## orthorhombic Tb3Co3Ga (space group Cmcm)
GGA-PBE results
unit cell volume (Z = 4): 530.3 Å³
volume per atom: 18.94 Å³

## cubic CoMn (space group Pm-3m)
HSEsol results
remark: doubtful
unit cell volume (2 atoms): 25.57 Å³
volume per atom: 12.78 Å³

## tetragonal Y5Ni2Cu (space group I4/mcm)
r2SCAN meta-GGA results
unit cell volume: 744.0 Å³
number of formula units Z: 4
volume per atom: 23.25 Å³

## cubic CoPtBe2 (space group Fm-3m)
r2SCAN meta-GGA results
unit cell volume (16 atoms): 160.8 Å³

## hexagonal Be2SiC2 (space group P6_3mc)
GGA-PBE results
unit cell volume: 84.90 Å³
number of atoms in the cell: 10

## Cs4Cu2Cd5S8 (space group C2)
r2SCAN meta-GGA results
unit cell volume: 1081 Å³
number of atoms in the cell: 38

## tetragonal Ba2HgFeS4 (space group P4/mmm)
GGA-PBEsol results
unit cell volume (8 atoms): 218.3 Å³

## monoclinic CdHg2Zn2Te5 (space group Cm)
DFT-LDA results
unit cell volume: 610.1 Å³
number of atoms in the cell: 20

## cubic Cs8N2BrCl (space group F-43m)
r2SCAN meta-GGA results
unit cell volume: 3206 Å³
number of formula units Z: 4

## V5Ru3 (space group Cmmm)
r2SCAN meta-GGA results
unit cell volume: 211.7 Å³
number of formula units Z: 2

## YRu3B2 (space group P6/mmm)
r2SCAN meta-GGA results
unit cell volume (Z = 1): 78.42 Å³

## BeOsGe (space group I4mm)
TM results
unit cell volume: 71.89 Å³
number of atoms in the cell: 6
volume per atom: 11.98 Å³

## Ba2Nb2Se2OF2 (space group I4/mmm)
r2SCAN meta-GGA results
unit cell volume: 353.4 Å³
number of atoms in the cell: 18
volume per atom: 19.63 Å³

## tetragonal Ce2Mn2SiGe (space group P4mm)
SOGGA11 results
unit cell volume: 115.7 Å³
number of atoms in the cell: 6

## trigonal HgZn2S2Se (space group P3m1)
Stillinger-Weber (force field) results
unit cell volume: 135.9 Å³
number of atoms in the cell: 6

## orthorhombic Cd5S2Se2Te (space group Imm2)
Stillinger-Weber (force field) results
unit cell volume: 552.9 Å³
number of formula units Z: 2

## monoclinic Hf2ZrS4Se2 (space group C2)
rVV10 results
unit cell volume (Z = 2): 431.9 Å³

## tetragonal LiLaZn4Ge4 (space group P4mm)
optB88-vdW results
unit cell volume (Z = 1): 199.6 Å³

## Zn4SeS2Te (space group I-4)
PET-MAD-S 1.6 (machine-learned potential) results
unit cell volume (16 atoms): 358.3 Å³

## monoclinic ordered AlP0.625As0.375 (space group Pm)
GFN1-xTB (tight binding) results
unit cell volume (16 atoms): 342.8 Å³

## cubic Ni2SnO4 (space group Fd-3m)
rigid-ion Morse (force field) results
remark: not the ground state
unit cell volume: 634.6 Å³
number of formula units Z: 8

## monoclinic Po3TeCl4 (space group Cm)
HSE06+D3(BJ) results
unit cell volume (16 atoms): 468.2 Å³

## Mg3Y2Cu2 (space group Cmmm)
r2SCAN meta-GGA results
unit cell volume (Z = 2): 312.5 Å³

## Nd3PmPa4O16 (space group P-4m2)
r2SCAN meta-GGA results
unit cell volume (24 atoms): 326.6 Å³
volume per atom: 13.61 Å³

## cubic CaBr2 (calcium bromide) (space group Fm-3m)
r2SCAN meta-GGA results
unit cell volume (Z = 4): 363.3 Å³

## hexagonal CaHgO2 (space group P6_3/mmc)
r²SCAN+rVV10 results
unit cell volume (8 atoms): 135.7 Å³
volume per atom: 16.96 Å³

## monoclinic ordered Zr0.8Ti0.2O (space group C2/m)
mBEEF results
unit cell volume: 262.3 Å³
number of atoms in the cell: 20
volume per atom: 13.11 Å³

## BaPbMo2O8 (space group I-4)
HSE06 hybrid DFT results
unit cell volume (Z = 2): 383.4 Å³

## Sr2AuSb (space group Amm2)
GAM results
remark: doubtful: it relaxed to a cell whose proportions differ from the given one's by over 8%
unit cell volume: 280.3 Å³
number of atoms in the cell: 8

## Fe4Co (space group I4/mmm)
r2SCAN meta-GGA results
unit cell volume (Z = 2): 115.4 Å³

## tetragonal YScN2 (space group P4/mmm)
PET-MAD-S 1.6 (machine-learned potential) results
unit cell volume: 52.59 Å³
number of atoms in the cell: 4

## trigonal Al6P2As3Sb (space group P3m1)
GGA-PBEsol results
unit cell volume: 275.6 Å³
number of atoms in the cell: 12